1. ordered Hg₀.₄Zn₀.₆Se₀.₈Te₀.₂ [R3m, rhombohedral], (010) slab, 4.2 Å film: MS-B86bl E_vac − E_CBM 3.62 eV
2. Mg₂BaSb₂ [I4/mmm, tetragonal], (101) slab, top layer a half layer of Ba, then Mg, from the bulk band edges: r²SCAN+rVV10 E_vac − E_CBM 2.15 eV
3. SbS₂ [C2/m, monoclinic], (001) slab, top layer Sb, then S, from the bulk band edges: r²SCAN+rVV10 E_vac − E_CBM 3.98 eV
4. CuSi₂P₃ [Cc, monoclinic], (110) slab, top layer Cu, then P and Cu, from the bulk band edges: hybrid DFT (HSE06) E_vac − E_CBM 3.79 eV
5. CoCa₂SbO₆ [P2₁/c, monoclinic], (010) slab, top layer 2 O, then Ca, from the bulk band edges: r²SCAN+U E_vac − E_CBM 5.09 eV
6. huntite-type yttrium aluminum borate, (112̄3) slab, top layer 3 O, then B, from the bulk band edges: hybrid DFT (HSE06) E_vac − E_CBM 1.07 eV
7. ordered CaCuP₀.₅As₀.₅ [P6̄m2, hexagonal], (112̄0) slab, 8.1 Å film: N12-SX E_vac − E_CBM 2.44 eV
8. antifluorite rubidium selenide [Fm3̄m, cubic], (110) slab, top layer Rb₂Se, then Rb₂Se, from the bulk band edges: r²SCAN+rVV10 E_vac − E_CBM 1.63 eV
9. silicon disulfide, ultrathin sheet, two layers, parallel, S over S: r²SCAN+D4 E_vac − E_CBM 5.00 eV
10. SnCdCu₂SeS₃ [Cm, monoclinic], (201̄) slab, top layer CdSnS₂, then Cu₂SeS, from the bulk band edges: hybrid DFT (HSE06) E_vac − E_CBM 4.57 eV
11. ordered Mg₀.₄Cd₀.₂Zn₀.₄Te [I4̄m2, tetragonal], (1110) slab, top layer Mg₂CdZn₂Te₅, then Mg₂CdZn₂Te₅, from the bulk band edges: hybrid DFT (HSE06) E_vac − E_CBM 3.52 eV
12. Cu₂VO₇P [Cm, monoclinic], (010) slab, top layer Cu, then 2 O, from the bulk band edges: hybrid DFT (HSE06) E_vac − E_CBM 5.13 eV
13. TlNa₃Cs₂O₄ [P2₁/c, monoclinic], (100) slab, top layer Na, then Na and 2 Cs, from the bulk band edges: hybrid DFT (HSE06) E_vac − E_CBM 1.05 eV
14. HgAg₂GeTe₄ [I4̄, tetragonal], (110) slab, top layer AgGeTe₂, then Te, from the bulk band edges: hybrid DFT (HSE06) E_vac − E_CBM 4.46 eV
15. Cr₂CoSe₄ [C2/m, monoclinic], (100) slab, top layer a half layer of Co, then Se, from the bulk band edges: DFT (r2SCAN) E_vac − E_CBM 3.94 eV
16. magnesium nitrate [Pa3̄, cubic], (110) slab, top layer a half layer of O, then a half layer of O and NO, from the bulk band edges: hybrid DFT (HSE06) E_vac − E_CBM 3.56 eV
17. Bi₂Se₂Te [Immm, orthorhombic], (010) slab, 8.7 Å film: DFT (r2SCAN) E_vac − E_CBM 4.93 eV
18. La4O4Se3 [Amm2], (100) surface, ending in half a plane of LaOSe over LaO, from the bulk band edges: hybrid DFT (HSE06) E_vac − E_CBM 2.66 eV
19. Al2GeO5 [Pnnm], (121) surface, ending in Al (out of AlO) over 2 O (out of Al2Ge2O7), Al, O, Al2Ge2O5 (out of Al2Ge2O7), O (out of AlO) and O, from the bulk band edges: DFT (r2SCAN) E_vac − E_CBM 3.07 eV
20. stannite SnBeCu₂S₄, (001) slab, top layer a half layer of Cu, then 2 S, from the bulk band edges: DFT (r2SCAN) E_vac − E_CBM 4.34 eV
21. palladium(II) selenide [P4₂/mmc, tetragonal], (101) slab, 9.5 Å film: DFT (r2SCAN) E_vac − E_CBM 5.30 eV
22. Sc₂SrSe₄ [Pnma, orthorhombic], (101) slab, top layer Se, then ScSe, Se and Se, from the bulk band edges: r²SCAN+rVV10 E_vac − E_CBM 4.76 eV
23. CrBaSeO₆ [C2, monoclinic], (101̄) slab, top layer O, then BaCrSeO₃, from the bulk band edges: hybrid DFT (HSE06) E_vac − E_CBM 3.83 eV
24. triclinic nickel metavanadate, (110) slab, top layer O, then a half layer of O, O, V and V₂O₂, from the bulk band edges: r²SCAN+U E_vac − E_CBM 6.25 eV